At the r²SCAN+rVV10 with HSE06 band edges level, Se vacancy in Ag2HgGeTe2Se2 (C2) (in the growth that favours it most) (remark: further charges may be stable) shows a formation energy in the 0 charge state with the Fermi level at the valence band maximum of 0.92 eV.

At the r²SCAN with HSE06 band edges level, Li_Sr in Sr(OH)₂ (Pnma) (in the growth that favours it most) (remark: further charges may be stable) shows a formation energy in the 0 charge state with the Fermi level at the valence band maximum of 1.93 eV and a formation energy in the -1 charge state with the Fermi level at the valence band maximum of 3.75 eV.

According to r²SCAN with HSE06 band edges, N_C in SiC (P6₃mc) (site 2a at 0 0 0.3, in the growth that favours it most) (remark: further charges may be stable) has a formation energy in the +1 charge state with the Fermi level at the valence band maximum of -1.29 eV and a formation energy in the 0 charge state with the Fermi level at the valence band maximum of 1.51 eV.

According to r²SCAN with HSE06 band edges, O vacancy in BaAg2O2 (I41/amd) (in equilibrium with the phases into which the crystal would decompose) has a formation energy in the -4 charge state with the Fermi level at the valence band maximum of 14.48 eV.